According to AM05, Pb substituting for Cu (6-fold site) in BaCu4P2 in R-3m (1 in 16) has a near-Fermi-level density of states (DOS, window half-width ≈ 0.4 eV) of 0.246 states/eV per atom.
According to MVS, Ta₂NbRu intermetallic in Fm3̄m has a near-Fermi-level density of states (DOS, window half-width ≈ 0.4 eV) of 0.649 states/eV per atom.
According to r2SCAN, RuRh₂In₂Ga intermetallic in I4/mmm has a near-Fermi-level density of states (DOS, window half-width ≈ 0.4 eV) of 0.351 states/eV per atom, a highest phonon frequency at q = 0 for the cell used in the calculation of 234.9 1/cm and a mixing enthalpy with respect to P4/mmm RuRh₂Ga₃ and P4/mmm RuRh₂In₃ of 41.46 meV/atom.
At the LAK level, gallium at the hafnium position in rock-salt hafnium nitride in Fm3̄m (1 out of 16) shows a near-Fermi-level density of states (DOS, window half-width ≈ 0.4 eV) of 0.283 states/eV per atom.
According to vdW-DF-C09, silver at the gold position in Ba₅Au₂Ga intermetallic in Fmmm (1 out of 8) has a near-Fermi-level density of states (DOS, window half-width ≈ 0.4 eV) of 0.945 states/eV per atom.
According to PBEsol, neutral antisite tellurium on the palladium sublattice (site 3 of 5) in chromium palladium telluride (CrPd₁₄Te) in P4/mmm (32 atoms/cell) has a near-Fermi-level density of states (DOS, window half-width ≈ 0.4 eV) of 1.068 states/eV per atom, a spin polarization near E_F of 18.58 % and a max. atomic spin moment m_s of 2.970 μB.
At the PBEsol level, Zr2CuAs2 in P63/mmc shows a near-Fermi-level density of states (DOS, window half-width ≈ 0.4 eV) of 0.506 states/eV per atom.
According to r2SCAN, platinum at the palladium position in MoSi2-type Ti₂Pd (11.1% Pt-doped) has a near-Fermi-level density of states (DOS, window half-width ≈ 0.4 eV) of 0.683 states/eV per atom.
According to PBEsol, Ti₂GaC MAX phase has a near-Fermi-level density of states (DOS, window half-width ≈ 0.4 eV) of 0.382 states/eV per atom.
According to r2SCAN, Ni₈B₃C in P422 has a near-Fermi-level density of states (DOS, window half-width ≈ 0.4 eV) of 0.596 states/eV per atom.
At the HSE12s level, neutral antisite tantalum on the titanium sublattice in titanium aluminum tantalum carbide (TiAlTa₂C₄) in P2/m (32 atoms/cell) shows a near-Fermi-level density of states (DOS, window half-width ≈ 0.4 eV) of 0.193 states/eV per atom.
At the r2SCAN level, manganese at the iron position in FePt₂Cu intermetallic in Pmmm (1 out of 8) shows a near-Fermi-level density of states (DOS, window half-width ≈ 0.4 eV) of 0.475 states/eV per atom, a spin polarization near E_F of 6.97 %, a cell spin magnetic moment of 0.349 μB and a max. atomic spin moment m_s of 4.149 μB.
At the r2SCAN level, Mo₃RuIrPt intermetallic in Amm2 (at 8 GPa) shows a near-Fermi-level density of states (DOS, window half-width ≈ 0.4 eV) of 0.733 states/eV per atom.
At the rev-vdW-DF2 level, PbSeS in P4/nbm (superlattice, 2/2 stacking) shows a near-Fermi-level density of states (DOS, window half-width ≈ 0.4 eV) of 0.075 states/eV per atom.
At the LDA level, platinum palladium arsenide (PtPd₈As₂) in C2/m shows a near-Fermi-level density of states (DOS, window half-width ≈ 0.4 eV) of 0.705 states/eV per atom.
According to PBEsol, MnAl₄ intermetallic in Im3̄m has a near-Fermi-level density of states (DOS, window half-width ≈ 0.4 eV) of 0.548 states/eV per atom, a highest phonon frequency at q = 0 for the cell used in the calculation of 441.7 1/cm and a max. atomic spin moment m_s of 0.870 μB.
According to optPBE-vdW, a neutral O interstitial in Co9B2Ge4 in I-42m (30-atom cell) has a near-Fermi-level density of states (DOS, window half-width ≈ 0.4 eV) of 0.918 states/eV per atom, a spin polarization near E_F of -13.05 %, a cell spin magnetic moment of 4.773 μB and a max. atomic spin moment m_s of 0.578 μB.
At the PBEsol level, Hf₂CTe in R3m shows a near-Fermi-level density of states (DOS, window half-width ≈ 0.4 eV) of 0.174 states/eV per atom.
At the r²SCAN+rVV10 level, niobium iron telluride (NbFe₂Te₃) in P2₁/m shows a near-Fermi-level density of states (DOS, window half-width ≈ 0.4 eV) of 0.347 states/eV per atom, a spin polarization near E_F of -44.46 % and a max. atomic spin moment m_s of 2.846 μB.
At the HSE06 level, VAu₂ intermetallic in Cmcm ([100] axis strained uniaxially by -4.5%) (remark: doubtful) shows a near-Fermi-level density of states (DOS, window half-width ≈ 0.4 eV) of 0.315 states/eV per atom, a max. atomic spin moment m_s of 2.494 μB, an E_strained − E_unstrained of 19.25 meV/atom and a stress along the uniaxial loading direction (positive for tension) of -8.935 GPa.
According to HSEsol, tantalum disulfide in R3̄m has a near-Fermi-level density of states (DOS, window half-width ≈ 0.4 eV) of 0.363 states/eV per atom.
At the r2SCAN level, antimony at the germanium position in titanium germanide (Ti₃Ge) in Pm3̄n (1 out of 8) shows a near-Fermi-level density of states (DOS, window half-width ≈ 0.4 eV) of 1.329 states/eV per atom.
At the WC level, Pd₃In₇ intermetallic in Im3̄m (remark: doubtful) shows a near-Fermi-level density of states (DOS, window half-width ≈ 0.4 eV) of 0.292 states/eV per atom.
At the PBEsol level, titanium niobium vanadium nitride (Ti₃Nb₂V₂N₇) in R3m (at 10 GPa) shows a near-Fermi-level density of states (DOS, window half-width ≈ 0.4 eV) of 0.543 states/eV per atom.